r²SCAN+rVV10 run on Cd3Se2S [Cc] finished: band gap pressure coefficient = 39.6 meV/GPa, theoretical dE_g/d ln V = -2.26 eV, theoretical hydrostatic deformation potential of the lowest direct gap (dE/d ln V) = -2.26 eV, bulk modulus = 57.1 GPa
r²SCAN+rVV10 run on Rb3NbS4 [Pnma] finished: band gap pressure coefficient = -11.9 meV/GPa, theoretical dE_g/d ln V = 0.24 eV, theoretical hydrostatic deformation potential of the lowest direct gap (dE/d ln V) = 0.24 eV, bulk modulus = 19.8 GPa
r²SCAN+rVV10 run on (H3O)In(HPO3)2 [P63mc] finished: band gap pressure coefficient = 100 meV/GPa, theoretical dE_g/d ln V = -2.80 eV, theoretical hydrostatic deformation potential of the lowest direct gap (dE/d ln V) = -2.80 eV, bulk modulus = 27.8 GPa
r2SCAN run on Cs2W3O12Te [P63] finished: band gap pressure coefficient = -27.8 meV/GPa, theoretical dE_g/d ln V = 1.28 eV, theoretical hydrostatic deformation potential of the lowest direct gap (dE/d ln V) = 1.11 eV, bulk modulus = 45.9 GPa